Computed values

Within r2SCAN+rVV10, cotunnite (Cl2Pb) in Pnma is found to have a me* of 0.66 m_0.

Within r2SCAN meta-GGA, monoclinic B4BaO12Sb2 in C2/c (600 K) is found to have a lattice thermal conductivity of 1.6 W/m-K, a monoisotopic lattice thermal conductivity of 1.6 W/m-K, a κL at 100 nm grain size of 1.4 W/m-K, a thermal diffusivity due to phonons of 0.54 mm²/s, an isochoric heat capacity Cv of 2.93 MJ/(m³ K) and a heat-capacity-weighted anharmonic linewidth (% of frequency) of 4.1.

cubic GaPdRuZr in F-43m was studied in HSE06 hybrid DFT, where its lowest zone-centre optic mode frequency (negative when imaginary) equals 141.6 cm^-1.

Within r2SCAN+rVV10, rhombohedral AcBaPSe in R3m is found to have a basal-plane hole effective mass of 0.87 m_0 and a c-axis hole effective mass of 1.2 m_0.

Within r2SCAN meta-GGA, monoclinic BaMn3O6 in C2/m is found to have a distance between the nearest manganese and oxygen atoms of 1.87 angstrom and a distance between the nearest barium and oxygen atoms of 2.74 angstrom.

N on O's site in α-V2O5 in Pmmn (site 4e at 0.25 0.57 1.0, in the growth that favours it most) was studied in r2SCAN+rVV10 with HSE06 band edges, where its formation energy at the VBM for charge state +3 equals -1.61 eV.

Within r2SCAN with HSE06 band edges, v_O in tetragonal Ba3Ga2O6 in I4/mmm (8g (0, 0.5, 0.09), in the defect's most favourable growth limit) (remark: further charges may be stable; The perfect crystal gains by a distortion that a defect or a carrier set off in another calculation, so it is probably unstable at 0 K, and these numbers are for the undistorted form; Its formation energy is below zero at every Fermi level, so either the crystal takes up this defect in bulk, or a competing phase that would limit it isn't listed) is found to have an energy of defect formation with the Fermi level at the gap centre of -2.51 eV.

Within r2SCAN meta-GGA, trigonal Li2P2Th in P-3m1 (remark: without LO-TO splitting) is found to have an ω_max(Γ) of 370 cm^-1.

orthorhombic BrIORb4 in Cmcm was studied in r2SCAN+rVV10, where its E above hull equals 16 meV atom⁻¹, its cohesive energy equals 2.85 eV per atom, its ρ_calc equals 3.60 g/cm^3 and its formation energy with SOC equals -1.548 eV per atom.

Within r2SCAN meta-GGA, rhombohedral AuBr6Cu in R-3 (-3% (0001) biaxial strain, out-of-plane dimension fixed) is found to have a ⟨dNN⟩ of 2.522 angstrom, a minimum distance from Au to its nearest neighbors of 2.560 angstrom and a distance from Au to its farthest first-shell neighbor of 2.560 angstrom.

Within r2SCAN+rVV10, against HSE06's band edges, Pd_In in CuAu-type As2GaIn is found to have a donor ionisation energy (EC − ED) of 0.59 eV, an acceptor ionisation energy (EA − EV) of 0.56 eV and a deepest defect transition level, from the nearer of the VBM and CBM of 0.14 eV.

Within r2SCAN+U+rVV10, orthorhombic Ag2I4Ni in Fmm2 is found to have an E above hull of 70 meV atom⁻¹, a ρ_calc of 5.39 g/cm^3 and a formation energy with SOC of -0.190 eV per atom.

Within r2SCAN meta-GGA, cubic Ag3Ga8 in Pm-3m is found to have an elastic constant C11 of 84.0 GPa, an elastic constant C12 of 59.1 GPa and an elastic constant C44 of 28.4 GPa.

Within r2SCAN+U, rhombohedral KO8S2V in R-3 (300 K) is found to have a lattice contribution to the thermal conductivity parallel to a of 3.1 W/m-K, a b-axis lattice thermal conductivity of 3.1 W/m-K and a lattice thermal conductivity along the c axis of 0.93 W/m-K.

Within HSE06 hybrid DFT, a (10-11) film of AlB2 (about 10 Å thick, with Mn for the outermost Al) is found to have a magnetic moment per atom of 0.5 Bohr magnetons per atom.

Within r2SCAN meta-GGA, monoclinic Ga2S2Se in Cc is found to have an elastic constant C11 of 59.8 GPa, an elastic constant C12 of 16.9 GPa, an elastic constant C13 of 16.5 GPa, an elastic constant C22 of 54.3 GPa, an elastic constant C23 of 22.3 GPa and an elastic constant C33 of 102 GPa.

Within r2SCAN meta-GGA, triclinic H4Hg3Sn in P-1 is found to have a main component Vzz of the EFG tensor at Sn of 8.60 ×10²¹ V/m² and a ηQ(Sn) of 0.42.

Within r2SCAN meta-GGA, tetragonal MoNiZr2 in P4/mmm is found to have an imaginary part of the interband dielectric function at 3 eV of 20 and an imaginary part of the interband dielectric function at 5 eV of 13.

Within HSE06+D3, hexagonal Se3TeW2 in P-6m2 is found to have an average volume per atom of 22 Å3/atom.

Within r2SCAN+rVV10, C15H11NOS2 in P-1 is found to have a hole mass along an axis tilted 3° from [1−1−1] of 1.2 m_0, a hole mass along an axis tilted 14° from [1−11] of 16 m_0 and a hole mass along an axis tilted 21° from [110] of 33 m_0.

Within r2SCAN meta-GGA, a (010)-oriented surface of orthorhombic CaNb2O6 in Pbcn (2 O termination above 2 O and 2 O) is found to have a calculated E_gap at the surface of 4.04 eV.

Within rMS-RPBEl, tetragonal PtTa in P4/nmm is found to have an average volume per atom of 17 Å3/atom.

Within rVV10, perovskite GdMnO3 is found to have a longitudinal sound velocity of 5.68 km/s, a shear-wave speed of 3.05 km/s and a T_Debye of 441 K. When GdMnO3 (Pnma) is measured, the Debye temperature is 474 K (calorimetric, approximate, from low-temperature specific heat).

monoclinic FMnO4S in C2/c was studied in r2SCAN+U, where its average Bader volume of Mn equals 7.7 Å³, its average Bader volume of S equals 3.4 Å³, its average Bader volume of O equals 14.4 Å³ and its average Bader volume of F equals 13.8 Å³.

H_i in monoclinic Ca2O7V2 in C2/m was studied in DD-RSH-CAM, where its E(+1/0) - E_VBM equals 3.36 eV and its E_CBM - E(+1/0) equals 3.37 eV.

Within r2SCAN+U, monoclinic CuO4Se in C2/c is found to have an E above hull of 13 meV atom⁻¹ and a ρ_calc of 4.02 g/cm^3.

La3LuCu2O8 in P4mm was studied in r2SCAN+U, where its E above hull equals 37 meV atom⁻¹ and its ρ_calc equals 7.33 g/cm^3.

triclinic CuMnNp2O8 in P-1 was studied in r2SCAN+U, where its Js equals 0.078 T.

MnGaCr4S8 in F-43m (at 300 K) was studied in r2SCAN meta-GGA, where its median mean free path of heat carriers equals 110 nm, its median vg (heat carriers) equals 3.1 km/s and its median relaxation time τ of the heat carriers equals 27 ps.

Within r2SCAN+U and HSE06, SnVO4 in I41md is found to have an elastic constant C11 of 465 GPa, an elastic constant C12 of 25.5 GPa, an elastic constant C13 of 171 GPa, an elastic constant C33 of 433 GPa, an elastic constant C44 of 118 GPa and an elastic constant C66 of 42.9 GPa.

Within HSE06 hybrid DFT, F_O in orthorhombic HgMg3O4 in Cmmm (site multiplicity 4, Wyckoff letter h, frac. coords 0.22 0 0.5) is found to have an E(+1/0) - E_VBM of 2.15 eV and an E_CBM - E(+1/0) of 0.00 eV.

orthorhombic AgRb2Se4V in Fddd (300 K) was studied in r2SCAN+rVV10, where its median mean free path of heat carriers equals 7.3 nm, its median vg (heat carriers) equals 1.3 km/s and its median relaxation time τ of the heat carriers equals 4.5 ps.